DFT results

At the PET-OMat-S (machine-learned potential) level, Y4BNS2 in P2/m, #10 shows a lowest optical-branch frequency at the BZ center (negative for an imaginary mode) of 102.0 cm^-1.

At the MACE-MPA-0 (machine-learned potential) level, Ni2Zn2Ge in P-3m1 shows a single-crystal elastic constant C44 of 51.67 GPa, a Poisson's ratio from the Hill-averaged bulk and shear moduli of 0.313, a longitudinal acoustic velocity (polycrystalline average) of 4.980 km/s, an isotropic aggregate VS of 2.598 km/s and a Debye temperature from elastic constants of 358.6 K.

At the r2SCAN meta-GGA level, Sm2Pd2In in P4/mbm, #127 shows an interband contribution to ε2 at 3 eV of 13 and an interband contribution to ε2 at 5 eV of 6.1.

At the HSE06 + spin-orbit coupling level, electrons as charge carriers in C16H16N2O10Zn in P1, #1 shows a S (300 K, doping 1e+18 cm⁻³) of -615 uV/K, a S (300 K, doping 1e+19 cm⁻³) of -417 uV/K, a S (300 K, doping 1e+20 cm⁻³) of -225 uV/K and a S (300 K, doping 1e+21 cm⁻³) of -66 uV/K.

According to HSEsol, AgAlTe2 in I-42d, #122 (+3% biaxial (100) strain at constant perpendicular cell length) has a calculated bandgap of 1.76 eV. In the lab, unstrained AgAlTe2 (I-42d) shows a band gap of 2.27 eV.

At the mTASK level, a neutral Gd vacancy defect (site 2 of 2) in Gd2V2O7 in P-1, #2 (supercell size: 44 atoms) (remark: not the ground state) shows a net spin magnetization integrated over the cell of 54 μ_B and a maximum local spin moment of 6.783 μ_B.

According to r2SCAN with HSE06 band edges, a Sb-for-Sn substitution in Ca6SnO8 in Fm-3m, #225 (optimal growth conditions for forming the defect) has a defect formation energy at the valence band maximum (q = +1) of -3.62 eV and a defect formation energy at the valence band maximum (q = -1) of 4.97 eV.

At the r2SCAN meta-GGA level, YPd3Sb2 in C2/m, #12 shows a calculated band gap including spin-orbit coupling of 0.00 eV.

According to r2SCAN+rVV10, MnInGaS4 in R3m has a bulk elastic modulus of 48 GPa.

According to r2SCAN+rVV10 with HSE06 band edges, a S-for-F substitution in C15H13F in Cc, #9 (at the chemical potentials of the host's decomposition phases) has a defect formation energy at the valence band maximum (q = 0) of 0.54 eV and a defect formation energy at the valence band maximum (q = -1) of 2.96 eV.

According to r2SCAN+rVV10, the BaCuN(112) surface in P42/mmc, #131 has a surface formation energy of 0.83 J/m^2.

According to r2SCAN meta-GGA, RbLi(NO3)2 in Pc has an atomic volume of 14.3 Å^3/atom.

At the r2SCAN+rVV10 level, TmHBrCl in P63mc, #186 (remark: 4f levels left out) shows an E_hull of 2 meV per atom and a crystallographic density Dx of 5.97 g/cm³.

According to r2SCAN meta-GGA, Ba3SeO6 in R-3, #148 has a bulk elastic modulus of 106 GPa.

According to PET-MAD-S 1.6 (machine-learned potential), TiPtAuCu in I-4m2 has a lowest optical-branch frequency at the BZ center (negative for an imaginary mode) of 91.28 cm^-1.

According to HSE06 hybrid DFT, a S-on-B antisite in CaB4S7 in Pmn21, #31 (4b position, fractional coordinates 0.12, 0.67, 0.37) (remark: further charges may be stable) has a transition level ε(-/3-) measured from the VBM of 2.99 eV and a transition level ε(-/3-) measured down from the CBM of 0.79 eV.

According to GAM, Fe2CoNi4 in Imm2, #44 has a density of states N(E) averaged over approximately EF ± 0.2 eV of 0.953 states/eV per atom, a degree of spin polarisation around EF of -71.85 % and a maximum local spin moment of 2.875 μ_B.

At the r2SCAN+rVV10 level, RhAsS4 in C2/m shows a 44 component of the elastic stiffness tensor in Voigt notation of 82.0 GPa, a 55 component of the elastic stiffness tensor in Voigt notation of 19.2 GPa, a 66 component of the elastic stiffness tensor in Voigt notation of 12.1 GPa, a 15 component of the elastic stiffness tensor in Voigt notation of -1.1 GPa, a 25 component of the elastic stiffness tensor in Voigt notation of -4.1 GPa and a 35 component of the elastic stiffness tensor in Voigt notation of -34.7 GPa.

At the r2SCAN meta-GGA level, Ag2GaBS4 in I-4 shows a valence-band separation Ev1 − Ev2 of 0.48 eV.

According to r2SCAN meta-GGA, La2Rh3IrAs4 in P-4m2, #115 has a crystallographic density Dx of 9.63 g/cm³.

At the r2SCAN with hybrid band edges level, amorphous Hf0.8Al0.2O1.38N0.35 on 4H-SiC (remark: a learned potential made the glass; this method failed a lab check: barrier for electrons) shows a conduction band offset (barrier for electrons) of 0.655 eV.

According to r2SCAN+rVV10, Ba3Ge2N2 in P21/m, #11 has a 44 component of the elastic stiffness tensor in Voigt notation of 25.1 GPa, a 55 component of the elastic stiffness tensor in Voigt notation of 25.7 GPa, a 66 component of the elastic stiffness tensor in Voigt notation of 15.0 GPa, a 15 component of the elastic stiffness tensor in Voigt notation of -3.6 GPa, a 25 component of the elastic stiffness tensor in Voigt notation of -2.5 GPa and a 35 component of the elastic stiffness tensor in Voigt notation of -1.7 GPa.

At the r2SCAN meta-GGA level, Mn2As3P5 in P1, #1 (remark: doubtful: the gap is so narrow that the bands may be inverted) shows a reciprocal of the direction-averaged inverse hole effective mass of 1.157 m_e.

According to r2SCAN+rVV10, Rb3Au3As2 in R-3m, #166 has a 4p-projected electron count per As site in the occupied bands of 4.2 and an occupied As 4p band centre relative to the VBM of -1.91 eV.